1. Ga<sub>2</sub>Al<sub>2</sub>P<sub>2</sub>AsSb (space group #25): r2SCAN unit-cell volume 183.9 Å³, number of formula units Z 1
2. V<sub>2</sub>S (space group #129): r2SCAN+D3(BJ) unit-cell volume (Z = 2) 82.83 Å³
3. 2H-aluminum nitride: PET-OMat-S (machine-learned potential) unit-cell volume 42.53 Å³, number of formula units Z 2, volume per atom 10.63 Å³
4. B2 RuV (space group #221): HSEsol unit-cell volume (2 atoms) 25.64 Å³
5. chalcopyrite silver gallium selenide: r2SCAN+D4 unit-cell volume (Z = 4) 392.6 Å³
6. Sr2LaO3 (space group Immm): r2SCAN unit-cell volume (12 atoms) 204.6 Å³
7. Au<sub>2</sub>Ba<sub>3</sub> (space group #148): CHGNet 0.3.0 (machine-learned potential) unit-cell volume (hexagonal axes, Z = 9) 1775 Å³, volume per atom 39.45 Å³
8. Ti2NbAl3 (space group Cmmm): r2SCAN unit-cell volume 194.5 Å³, number of atoms in the cell 12